Computed values

compound; symmetry; system; theory; remark; result; measured
Y5Ag2In; I4/mcm; -; r2SCAN; -; "NN Ag–Ag separation 3.01 angstrom; shortest Y–Ag bond length 3.07 angstrom; shortest Y–In bond length 3.33 angstrom"; -
gamma-Ca2O4Si; Pnma; -; r2SCAN; -; "modulus of elasticity in shear 53 GPa; Young's modulus E 135 GPa"; Ca2O4Si (phase not stated): Young's modulus = 140 GPa
NbPdW; P4/nmm; -; r2SCAN; -; average imaginary part of the interband relative permittivity (800–2500 nm) 33; -
AuNi2Ta; I-4m2; -; r2SCAN; -; "imaginary dielectric function ε2 (interband only) at 3 eV 30; imaginary dielectric function ε2 (interband only) at 5 eV 6.9"; -
hexagonal NbSe2(0001)/cubic Bi4Si3O12(110) Schottky contact; -; -; r2SCAN+rVV10 with HSE06 band edges; this method failed a lab check: a barrier's change between two metals on one substrate; "n-type Schottky barrier 2.45 eV; p-type Schottky barrier 2.38 eV"; -
Al2MgN4Si; Pmn2_1; -; HSE06; -; calculated electronic band gap 5.68 eV; -
Ba2F4O3W; Cc; O monovacancy (V_O), site 4a at 0.06 0.41 0.18, in the growth that favours it most; r2SCAN with HSE06 band edges; further charges may be stable; defect formation energy with EF halfway between the VBM and CBM -0.71 eV; -
GeS5Sc5; C2/m; -; r2SCAN; -; volume per atom 19.9 Å³ per atom; -
H2LiP3; P6_122; -; r2SCAN; -; formation enthalpy -0.22 eV atom⁻¹; -
Co2Mo; Cmcm; -; r2SCAN+rVV10; doubtful: a missing or small moment may come from starting with too little spin, or none; formation enthalpy 0.21 eV atom⁻¹; -
AlCaN3Si; Cc; -; r2SCAN0; -; calculated minimum direct band gap 5.79 eV; AlCaN3Si (orthorhombic, Cmc21): band gap = 4.91 eV
O12Sc4Zr3; P1; -; r2SCAN; signs depend on the cell's orientation; "piezoelectric stress constant (e11) 0.02 C/m2; piezoelectric stress constant (e12) -0.03 C/m2; piezoelectric stress constant (e13) 0.03 C/m2; piezoelectric stress constant (e14) -0.01 C/m2; piezoelectric stress constant (e15) -0.06 C/m2; piezoelectric stress constant (e16) 0.00 C/m2"; -
Al3Cu4O32S8Sc(021) surface; C2/m; -; r2SCAN; -; γ_surf 0.55 J/m^2; -
H7KMg2Na2; I4/mmm; -; r2SCAN+rVV10; -; calculated minimum direct band gap 4.37 eV; -
LaSnSe; I4/mmm; -; r2SCAN+rVV10; -; "lanthanum 5d occupation number per atom 1.9; lanthanum 4f occupation number per atom 0.2; La 4f-band center vs. EF (occupied states) -1.88 eV; tin 5s occupation number per atom 1.4; Sn 5s-band center vs. EF (occupied states) -6.94 eV; tin 5p occupation number per atom 2.7"; -
Ba6NSb2; Cmce; -; r2SCAN+rVV10; -; "main component Vzz of the EFG tensor at Sb 6.17 ×10²¹ V/m²; η of the EFG at Sb 0.63; modulus of the antimony nuclear quadrupole coupling e²Qq/h 81.0 MHz; highest nuclear quadrupole resonance frequency of antimony 22.8 MHz; main component Vzz of the EFG tensor at N 1.77 ×10²¹ V/m²; η of the EFG at N 0.99"; -